Q: What does DFT-r2SCAN give for Y2Sb [P4/nmm]?
A: The volume is 28.3 Å³ per atom.

Q: What does DFT-r2SCAN give for the GdRh3B2 (0001) surface [P6/mmm] (GdB2 termination above 3 Rh and, on the other side, 3 Rh termination above GdB2)?
A: The mean surface energy is 2.42 J/m² and the mean tensile surface stress averaged over directions is 1.9 N/m.

Q: What does r²SCAN+rVV10 give for CsKSeS [P3m1]?
A: The electron density of states mass is 0.57 m_e, the effective density of conduction states at 300 K is 1.1e+19 per cm³, the distance to the next conduction band is 2.27 eV, the hole mass is 3.5 m_e, the hole density of states mass is 11 m_e and the effective density of valence states at 300 K is 9.6e+20 per cm³.

Q: What does DFT-r2SCAN give for Zr5MnZn4 [P4/mmm] (remark: metallic, and in good metals electrons carry most of the heat)?
A: The bulk over shear modulus is 2.45, the longitudinal sound speed is 4.79 km/s, the transverse sound speed is 2.46 km/s, the mean sound speed is 2.76 km/s, the Debye temperature is 311 K and the minimum lattice thermal conductivity is 0.77 W/(m K).

Q: What does SOGGA11 give for Ba3PtO4 [I4/mmm]?
A: The lowest optical phonon at the zone centre (negative if imaginary) is -44.84 cm⁻¹, the mean electronic relative permittivity is 5.548 and the long-wavelength refractive index (mean over directions) is 2.355.

Q: What does r²SCAN+rVV10 give for LaCd (110) on a LaAsTe (001) substrate (remark: this method failed a lab check: work of separation)?
A: The work of separation is 1.41 J/m².

Task: estimate the DFT-r2SCAN result for NbPd6Au2 [P4_2/mnm].
Answer: unscreened plasma energy of free electrons 4.09 eV, plasmonic quality −ε1/ε2 at 633 nm 0.02, sunlight absorbed by an opaque piece 36 %, daylight through a 10 nm film 13 %, width of hyperbolic range 0.00 eV and mean interband ε2 from 800 to 2500 nm 41

Q: What does DFT-r2SCAN give for YGa3 [Pm-3m] (remark: without LO-TO splitting)?
A: The highest zone-center phonon is 212 cm⁻¹.